Compound; Space group; System; Method; Maximum first-shell Au–neighbour separation r_max [Å]; ΔV/V [%]
BiAu2In; Pm; 8 GPa; GGA-PBEsol; 3.148; -7.263